When TiCo2Al2 (R3m) is calculated with DFT (PBEsol) (remark: another spin order may be lower), the net moment is 1.13 μB per formula unit.
We ran DFT (r2SCAN) on chalcopyrite AgAlSe2 (I-42d) and found that its net moment is 0.00 μB per formula unit.
We ran DFT (r2SCAN) on LiSiON (P3m1) and found that its net moment is 0.00 μB per formula unit.
When MnFeNi6 (P4/mmm) is calculated with WC, the net moment is 9.54 μB per formula unit.
When K2SrTaO4F (Pnma) is calculated with DFT (r2SCAN), the net moment is 0.00 μB per formula unit.
We ran DFT (PBE) on CsCl-type ZnLa and found that its net moment is 0.00 μB per formula unit.
We ran DFT (r2SCAN) on Mo2P3 (P-6m2) and found that its net moment is 0.00 μB per formula unit.
We ran DFT (PBE) on Re3O8 (Cmmm) and found that its net moment is 0.00 μB per formula unit.
When RhIrSrO6 (P312) is calculated with DFT (LDA), the net moment is 0.00 μB per formula unit.
When AlHf3N (Cmcm) is calculated with DFT (r2SCAN), the net moment is 0.00 μB per formula unit.
We ran DFT (PBEsol) on NbTa2VSe8 (P-1) (remark: not the ground state) and found that its net moment is 2.12 μB per formula unit.
We ran hybrid DFT (HSE06) on NpNi2Pb2 (I4/mmm) and found that its net moment is 0.06 μB per formula unit.